| Crystal | Space group | Theory | Result |
|---|---|---|---|
| AgAu2Sn | F-43m | PBE+D3(BJ) | unit cell volume 302.5 Å³; number of formula units Z 4; volume per atom 18.91 Å³ |
| Ba3Mg2Cd2Au4 | No. 44 | GGA-PBEsol | unit cell volume 575.8 Å³; number of atoms in the cell 22 |